Calculated properties

monoclinic C10H16FeN6O2 (Cc, monoclinic) by HSE06 => computed least direct gap 3.55 eV, computed band gap with spin-orbit coupling 3.55 eV
Cu2MgSnSe4 (I-4) by r2SCAN shifted to the HSE06 gap => refractive index at long wavelengths 3.00, electronic permittivity 8.99, refractive index at 589 nm 3.21, birefringence at long wavelengths 0.042, birefringence at 589 nm 0.115, onset of direct absorption at 1 per μm 1.00 eV
SrCoNbO5 (C2/c) by r2SCAN+U => mean Bader basin volume (Sr) 16.9 Å³, mean Bader basin volume (Co) 9.9 Å³, mean Bader basin volume (Nb) 8.8 Å³, mean Bader basin volume (O) 14.6 Å³
tetragonal SnVO4 (I4_1md, tetragonal) by r2SCAN+U => rms displacement along one axis at 0 K (Sn) 0.030 Å, rms displacement along one axis at 0 K (V) 0.040 Å, rms displacement along one axis at 0 K (O) 0.053 Å
cubic VN (100)/cubic GeTe (100) interface by r2SCAN+rVV10 => shortest distance across 2.87 Å, interface dipole -0.33 eV
tetragonal ZnBeSe2 (I-42d, tetragonal), V(Be) defect, in the growth that favours it most by r2SCAN with HSE06 band edges (remark: further charges may be stable) => formation energy with Fermi level at valence band top (charge -1) 2.51 eV, formation energy with Fermi level at valence band top (charge -2) 3.86 eV
tetragonal FeIr4Mg3 (P4/mmm, tetragonal) by HSE06 => bulk modulus 180 GPa
orthorhombic BeHCl (Cmc2_1, orthorhombic) by HSE06 with spin-orbit coupling => excess of the least direct gap over the band gap by HSE06 with spin-orbit coupling 0.23 eV, narrowing of HSE06's band gap by spin-orbit coupling 0.00 eV
rhombohedral FeCmO3 (R3c, rhombohedral) by r2SCAN+U => largest atomic moment 6.38 μB, magnetisation 0.00 T, lead of parallel spins over the best other order -143 meV per magnetic atom
GeV2Br6 (C2/m) by r2SCAN+U+rVV10 => energy above hull 13 meV/atom, density 4.49 g/cm³
tetragonal MgZn2As2 (P4_2/nmc, tetragonal) by r²SCAN => density 4.76 g/cm³, energy above competing phases 24 meV/atom, cohesive energy 2.49 eV/atom
MnFe2Co4Pd2 (P3m1) by PBEsol => formation energy 0.1 eV/atom
trigonal CaLaN (P3m1, trigonal) by r2SCAN+rVV10 => colour CIELAB (L*) 58, colour CIELAB (a*) 9, colour CIELAB (b*) 19, colour CIELAB (C*) 22
Na5AsS4Cl2 (Amm2) by r2SCAN+rVV10 shifted to the HSE06 gap => refractive index at long wavelengths 1.84, electronic permittivity 3.40, refractive index at 589 nm 1.90, birefringence at long wavelengths 0.035, birefringence at 589 nm 0.044, Abbe number 21
BaPbBe2F8 (C2/m) by r²SCAN => electron effective mass 2.10 m_e
monoclinic C19H12CoN4O4 (Cc, monoclinic) by r2SCAN+rVV10 => electron mass (at 5° from c) 1.9 m_e, electron mass (at 5° from the normal to the bc plane) 5.5 m_e, electron mass (along b) 8.2 m_e